Te2Se (P63mc) by r2SCAN+rVV10 and r2SCAN (remark: signs depend on the cell's orientation) → piezoelectric charge constant (d15) -148 pC/N, piezoelectric charge constant (d31) -1.5 pC/N, piezoelectric charge constant (d33) 16.6 pC/N
SrCa5O6 (C2/m), N on O's site, site 4i at 0.26 0 0.74 by r2SCAN with HSE06 band edges (remark: further charges may be stable) → transition level ε(+3/+1) measured down from the CBM 4.70 eV, transition level ε(+1/0) measured from the VBM 1.08 eV, transition level ε(+1/0) measured down from the CBM 4.11 eV, transition level ε(0/−1) measured from the VBM 2.56 eV, transition level ε(0/−1) measured down from the CBM 2.64 eV